{"compound": "CaAlC", "space_group": "#166", "method": "r2SCAN+rVV10", "modulus of rigidity (G) [GPa]": 40, "E [GPa]": 104}
{"compound": "TiV₂C₂", "space_group": "#71", "method": "DFT-r2SCAN", "frequency-pressure slope of the highest phonon mode [cm-1/GPa]": 3.3, "Grüneisen parameter of the highest-frequency mode": 0.99, "minimum mode Grüneisen parameter for frequencies at or above 50 cm-1": 0.52, "B_0 [GPa]": 207}
{"compound": "BaSrFe2N6", "space_group": "Fm-3m", "method": "DFT-PBEsol", "cell volume per atom [Å³ per atom]": 11.3}
{"compound": "NpTiCl₆", "space_group": "#12", "method": "r2SCAN+U+rVV10", "size of the spin moment per neptunium atom with spin-orbit interaction included [μB]": 3.47, "size of the spin moment per titanium atom with spin-orbit interaction included [μB]": 0.90, "net μ_spin (SOC) [μB per formula unit]": 4.88}
{"compound": "SrYAgSe₃", "space_group": "#63", "method": "r2SCAN + spin-orbit coupling", "SO split-off energy [eV]": 0.29, "valence-band spin-splitting energy [meV]": 0.00, "spin-splitting parameter α of the valence band [eV Å]": 0.00, "spin splitting of the conduction band [meV]": 0.00, "conduction-band spin-splitting constant α [eV Å]": 0.00}
{"compound": "Na₂Ni(CN)₄·3H₂O", "space_group": "#2", "method": "r2SCAN+rVV10", "elastic tensor component C11 [GPa]": 22.7, "elastic tensor component C12 [GPa]": 17.0, "elastic tensor component C13 [GPa]": 18.0, "elastic tensor component C22 [GPa]": 50.5, "elastic tensor component C23 [GPa]": 27.4, "elastic tensor component C33 [GPa]": 55.8}
{"compound": "C₁₈H₃₀N₄O₈S₂", "space_group": "#2", "method": "r2SCAN+rVV10", "electron density-of-states effective mass [mₑ]": 4.1, "CB effective density of states at room temperature [cm^-3]": 2.1e+20, "energy distance from the lowest conduction band to the next [eV]": 0.31, "effective mass (holes) [mₑ]": 6.2, "valence-band density-of-states effective mass [mₑ]": 7.7, "N_v at room temperature [cm^-3]": 5.4e+20}
{"compound": "NaCaCrCl6", "space_group": "P-31c", "method": "r2SCAN+U+rVV10 shifted to the HSE06 gap", "n_∞": 1.77, "ε_∞": 3.13, "589 nm refractive index": 1.81, "long-wavelength Δn": 0.017, "birefringence value (Δn) at λ = 589 nm": 0.017, "Abbe's number": 28}
{"compound": "Ni7CrNb16O48", "space_group": "C2", "method": "r2SCAN+U", "remark": "the magnetic order is undecided", "maximum local moment m_max [μB]": 2.84, "μ_0M [T]": 0.14, "energy change from FM to the most stable non-FM ordering [meV per magnetic atom]": -6}
{"compound": "KPb₂Br₅(001)", "space_group": "#140", "system": "top layer a half layer of K, then 2 Br", "method": "r2SCAN+rVV10", "direction-averaged surface stress (tensile positive) [N/m]": -0.1}
{"compound": "SrPd₂AuGe", "space_group": "#129", "method": "DFT-r2SCAN", "total DOS at the Fermi energy calculated with SOC [per eV per atom]": 0.39}
{"compound": "Ca₃PbH₂", "space_group": "#63", "system": "at 600 K", "method": "DFT-r2SCAN", "median mean free path Λ of thermal energy carriers [nm]": 14, "median speed of heat-carrying phonons [km s⁻¹]": 2.1, "κ-weighted median phonon relaxation time [ps]": 6.3}
{"compound": "Cu3Au-type TaIr₃", "system": "Rh_Ir, 1 in 24", "method": "DFT-PBEsol", "substitutional energy [eV]": 0.06}
{"compound": "Sc₂IrNi₂Pt", "space_group": "#12", "method": "DFT-HSE06", "calculated VBM–CBM gap [eV]": 0.00}
{"compound": "LaNiO2(O2)", "space_group": "P-1", "method": "DFT-r2SCAN", "modulus of rigidity (G) [GPa]": 39, "E [GPa]": 103}
{"compound": "TaMoCo₄", "space_group": "#164", "method": "r2SCAN + spin-orbit coupling", "orbital magnetic moment of tantalum with spins along c [μB]": -0.023, "Ta orbital magnetic moment (spin quantization axis along a) [μB]": -0.015}
{"compound": "Y₄N₂SeS₂", "space_group": "#12", "system": "at 300 K", "method": "DFT-r2SCAN", "grain-interior phonon thermal conductivity parallel to a at 100 nm grain size [W/m·K]": 3.2, "phonon thermal conductivity in the b direction inside one 100 nm grain [W/m·K]": 6.9, "lattice thermal conductivity κ_L of an individual 100 nm crystallite along the c axis [W/m·K]": 3.8}
{"compound": "RbCd4P2As", "space_group": "R-3m", "system": "+1.5% biaxial strain in the (0001) plane, other dimensions held", "method": "BEEF-vdW", "lowest optical phonon frequency at Γ (imaginary shown as negative) [1/cm]": 33.85}
{"compound": "Zr8MoSn2", "space_group": "Immm", "method": "DFT-r2SCAN", "calculated VBM–CBM gap [eV]": 0.00}
{"compound": "Cu3P4S3Br3", "space_group": "Pnma", "method": "r2SCAN shifted to the HSE06 gap", "n_∞": 2.33, "ε_∞": 5.43, "589 nm refractive index": 2.47, "long-wavelength Δn": 0.174, "birefringence value (Δn) at λ = 589 nm": 0.220, "direct absorption edge (α = 1 μm⁻¹) [eV]": 3.06}
{"compound": "CaAuF₆", "space_group": "#2", "method": "DFT-r2SCAN", "elastic tensor component C24 [GPa]": 0.3, "elastic tensor component C25 [GPa]": 1.9, "elastic tensor component C26 [GPa]": 6.1, "elastic tensor component C34 [GPa]": 20.1, "elastic tensor component C35 [GPa]": -3.7, "elastic tensor component C36 [GPa]": 2.3}
{"compound": "La₃Zn₂Sn", "space_group": "#164", "method": "DFT-r2SCAN", "cell volume per atom [Å³ per atom]": 28.2}
{"compound": "TbB2C2", "space_group": "P4/mbm", "method": "DFT-r2SCAN", "remark": "4f levels left out", "calculated VBM–CBM gap [eV]": 0.00}
{"compound": "TbMn₆Sn₆(0001)", "space_group": "#191", "system": "top layer a half layer of Sn, then Sn", "method": "DFT-r2SCAN", "electron work function [eV]": 4.66}
{"compound": "Zr6NbBi2", "space_group": "P-62m", "method": "DFT-r2SCAN", "elastic tensor component C11 [GPa]": 135, "elastic tensor component C12 [GPa]": 116, "elastic tensor component C13 [GPa]": 70.4, "elastic tensor component C33 [GPa]": 136, "elastic tensor component C44 [GPa]": 63.9}
{"compound": "InGaS2", "space_group": "R3m", "system": "+1% uniaxial strain along [0001]", "method": "HSE06+D3(BJ)", "lowest optical phonon frequency at Γ (imaginary shown as negative) [1/cm]": 23.66}
{"compound": "C₆H₅ClN₂O", "space_group": "#14", "method": "DFT-HSE06", "calculated minimum direct band gap [eV]": 4.93, "calculated electronic band gap E_g with SOC included [eV]": 4.86}
{"compound": "In2Ta3S6", "space_group": "R32", "method": "DFT-r2SCAN", "E_f [eV per atom]": -1.07}
{"compound": "Ca₂TiSnSi₂O₁₀", "space_group": "#2", "system": "P_Si", "method": "r2SCAN with HSE06 band edges", "remark": "further charges may be stable", "ZPL position for hole capture by a center of charge 0 [eV]": 3.83, "lattice relaxation energy for hole capture by the 0 charge state [eV]": 1.01, "average vibrational quantum for hole capture by a center of charge 0 [meV]": 85, "HR factor S, lower limit (h⁺ capture, charge state 0)": 11.9, "classical hole capture barrier from the configuration coordinate diagram (initial charge 0) [eV]": 1.97, "emission peak energy for radiative hole capture in charge state 0 [eV]": 2.82}
{"compound": "SrVHO₂", "space_group": "#123", "method": "DFT-r2SCAN", "effective mass of electrons [mₑ]": 0.77}
{"compound": "rutile SnO2", "space_group": "P42/mnm", "system": "Sn vacancy", "method": "r2SCAN with HSE06 band edges", "unpaired electron count at charge -4": 0.00}
{"compound": "LuBi₃O₆", "space_group": "#148", "system": "Bi_Lu, site 3a at 0 0 0", "method": "r2SCAN with HSE06 band edges", "remark": "further charges may be stable", "emission FWHM at room temperature for electron capture in charge state +2 [eV]": 0.65}